Calculations on Zr2TiS3H3I3 [Cm] with rev-vdW-DF2 yield a unit-cell volume (24 atoms) of 456.8 Å³. With DFT (PBE), we obtain for orthorhombic SnCaGeF₆ [Pmn2₁] a unit cell volume (18 atoms) of 389.5 Å³.